{"compound": "intermetallic IrCo2Ag", "space_group": "P4/mmm", "method": "PBEsol", "volume of the unit cell (4 atoms) [Å³]": 52.16}
{"compound": "intermetallic Ti2TaW5", "space_group": "C2/m", "method": "r2SCAN", "volume of the unit cell [Å³]": 257.8, "number of formula units Z": 2}
{"compound": "calcium vanadium oxide (Ca5V3O13)", "space_group": "P1", "method": "r2SCAN+rVV10", "volume of the unit cell [Å³]": 559.9, "number of formula units Z": 2}
{"compound": "chromium disilicide", "space_group": "I4/mmm", "method": "PBE", "volume of the unit cell [Å³]": 71.52, "number of atoms in the cell": 6, "volume per atom [Å³]": 11.92}
{"compound": "Mg4ZnO5", "space_group": "I4/m", "method": "PBEsol", "volume of the unit cell [Å³]": 188.2, "number of formula units Z": 2, "volume per atom [Å³]": 9.412}
{"compound": "calcium scandium oxide (Ca3Sc2O6)", "space_group": "I4/mmm", "method": "SG4", "volume of the unit cell (22 atoms) [Å³]": 299.2, "volume per atom [Å³]": 13.60}
{"compound": "thallium tungstate", "space_group": "I-42m", "method": "HSE06", "volume of the unit cell [Å³]": 391.4, "number of atoms in the cell": 14}
{"compound": "Cu3AgIn", "space_group": "Cm", "method": "PBEsol", "volume of the unit cell [Å³]": 142.8, "number of atoms in the cell": 10, "volume per atom [Å³]": 14.28}